Calculated properties

Ba2MoN3 (Cmce)
functional: DFT (r2SCAN)
volume of the conventional unit cell (Z = 8): 944.6 Å³

Co2Nb2Ni2O9 (P-3c1)
functional: PBE+U
cell volume (30 atoms): 332.1 Å³
volume per atom: 11.07 Å³

Al5PAs4 (I-4m2)
functional: PET-MAD-S 1.6 (machine-learned potential)
conventional cell volume: 448.6 Å³
number of atoms in the cell: 20

CdSe3TeZn3 (Cm)
functional: MACE-MPA-0 (machine-learned potential)
cell volume: 428.7 Å³
number of formula units Z: 2

Au2Sb3 (P63/mmc)
functional: HISS
volume of the conventional unit cell (10 atoms): 248.4 Å³

gold(I) bromide (AuBr) (P4_2/ncm)
functional: PBE+D3
volume of the unit cell (8 atoms): 220.5 Å³
volume per atom: 27.56 Å³

V2MoCr (Immm)
functional: DFT-PBEsol
conventional cell volume: 103.9 Å³
number of atoms in the cell: 8

indium(III) telluride (In2Te3) (Imm2)
functional: revPBE
conventional cell volume (Z = 2): 409.0 Å³

Mg4O5V (C2/m)
functional: DFT (r2SCAN)
volume of the unit cell: 188.4 Å³
number of atoms in the cell: 20

chlorine (Cl) (Cmce)
functional: HSE06+D3
cell volume V: 252.6 Å³
number of atoms in the cell: 8
volume per atom: 31.58 Å³

Si16VZr15 (Cm)
functional: DFT (r2SCAN)
volume of the conventional unit cell (Z = 2): 1114 Å³

zinc-blende gallium phosphide
functional: GFN1-xTB (tight binding)
unit cell volume (Z = 4): 180.2 Å³
volume per atom: 22.53 Å³

Cu3Ag3Zn2 (Pm)
functional: DFT (r2SCAN)
unit cell volume (8 atoms): 113.8 Å³

Na2LiRhO4 (P2/m)
functional: DFT (r2SCAN)
unit-cell volume: 83.36 Å³
number of formula units Z: 1

AsCaMn (P4/nmm)
functional: BEEF-vdW
cell volume V (Z = 2): 116.7 Å³

CuLiS (P6_3mc)
functional: DFT (r2SCAN)
conventional cell volume: 81.78 Å³
number of formula units Z: 2

Cd3HgSe4 (Amm2)
functional: Stillinger-Weber (force field)
unit cell volume (16 atoms): 444.8 Å³

GeHf4O12Zr (I222)
functional: DFT (r2SCAN)
cell volume: 817.6 Å³
number of atoms in the cell: 36

scandium monoxide (ScO) (Pmmn)
functional: DFT (r2SCAN)
volume of the unit cell (12 atoms): 172.7 Å³

AcCoO3 (R-3c)
functional: r2SCAN+U
conventional cell volume (hexagonal axes, 30 atoms): 363.0 Å³

BaMgS2O7 (Ama2)
functional: DFT (r2SCAN)
cell volume V (44 atoms): 555.4 Å³
volume per atom: 12.62 Å³

B2HfNb (Amm2)
functional: MACE-MPA-0 (machine-learned potential)
unit-cell volume: 97.17 Å³
number of atoms in the cell: 8

KPb2Cl5 (P21/c)
functional: DFT (r2SCAN)
remark: it relaxed far from the starting structure
conventional cell volume: 889.9 Å³
number of atoms in the cell: 32

FeIrO6Zn (P-31c)
functional: DFT (r2SCAN)
cell volume (18 atoms): 184.9 Å³
volume per atom: 10.27 Å³

Ag2HgO2 (P4_32_12)
functional: DFT (r2SCAN)
conventional cell volume: 324.0 Å³
number of formula units Z: 4

Bi2Cs5Na (P6_3/mmc)
functional: r2SCAN+rVV10
conventional cell volume (16 atoms): 883.5 Å³

strontium pyrotantalate (Sr2Ta2O7) (Cmcm)
functional: r2SCANh
cell volume V (Z = 4): 612.9 Å³

1T-NbSe2 (P-3m1)
functional: GFN1-xTB (tight binding)
cell volume V (3 atoms): 51.87 Å³

CaLa2Sb2 (I4/mmm)
functional: r2SCAN+rVV10
cell volume V (20 atoms): 663.6 Å³
volume per atom: 33.18 Å³

Ca4ZnO5 (I4)
functional: r2SCAN+rVV10
unit cell volume (Z = 2): 257.8 Å³
volume per atom: 12.89 Å³

CuK2Te4V (Fddd)
functional: r2SCAN+rVV10
unit-cell volume: 2081 Å³
number of atoms in the cell: 64

Cu2HgLaZn (F222)
functional: DFT (r2SCAN)
unit cell volume: 390.5 Å³
number of formula units Z: 4
volume per atom: 19.52 Å³